Computed values

| compound | symmetry | theory | result |
|---|---|---|---|
| Sc2Te2S | P-1 | r2SCAN+rVV10 | cell volume V 265.2 Å³; number of formula units Z 2 |
| ScMn6GaPb5 intermetallic | Pmm2, No. 25 | r2SCAN meta-GGA | cell volume V (13 atoms) 286.0 Å³; volume per atom 22.00 Å³ |
| MgCdZnSe3 (magnesium cadmium zinc selenide) | Imm2, No. 44 | r2SCAN+D3(BJ) | cell volume V 305.3 Å³; number of atoms in the cell 12 |
| Ga2InP2As | P1, No. 1 | HSE06 hybrid DFT | cell volume V (Z = 2) 274.5 Å³ |
| rhombohedral Bi | R-3m, No. 166 | PET-OMAD-S (machine-learned potential) | cell volume V (hexagonal axes) 206.4 Å³; number of atoms in the cell 6; volume per atom 34.40 Å³ |
| AlNi2 intermetallic | I4/mmm, No. 139 | r2SCAN meta-GGA | cell volume V (Z = 2) 67.53 Å³ |
| AgHg2GaTe4 (silver mercury gallium telluride) | I-42m, No. 121 | DFT (PBEsol) | cell volume V 513.7 Å³; number of formula units Z 2; volume per atom 32.11 Å³ |
| rock-salt SrTe | Fm-3m, No. 225 | DFT (PBEsol) | cell volume V 289.3 Å³; number of atoms in the cell 8; volume per atom 36.17 Å³ |
| Hg2SO3F4 | P2_1, No. 4 | HSE06+D3 | cell volume V (40 atoms) 551.2 Å³ |
| Mn5Ni | Amm2 | SevenNet-0 (machine-learned potential) | cell volume V (Z = 2) 131.6 Å³; volume per atom 10.97 Å³ |
| wurtzite AlN | P63mc | DFT (PBEsol) | cell volume V (4 atoms) 41.84 Å³; volume per atom 10.46 Å³ |
| InP2O2N3 | Cm, No. 8 | r2SCAN meta-GGA | cell volume V (16 atoms) 201.6 Å³; volume per atom 12.60 Å³ |
| LaScO3 (lanthanum scandium oxide) | P2/m, No. 10 | DFT (PBE) | cell volume V 143.7 Å³; number of formula units Z 2 |
| MgCuAs | P63/mmc | PET-OMAD-S (machine-learned potential) | cell volume V 101.2 Å³; number of formula units Z 2 |
| InGaAlP3 (indium gallium aluminum phosphide) | Cm, No. 8 | DFT (PBEsol) | cell volume V 262.0 Å³; number of atoms in the cell 12 |
| Sr3Sn4S5 (strontium tin sulfide) | R-3m, No. 166 | r2SCAN+rVV10 | cell volume V (hexagonal axes, Z = 3) 1111 Å³ |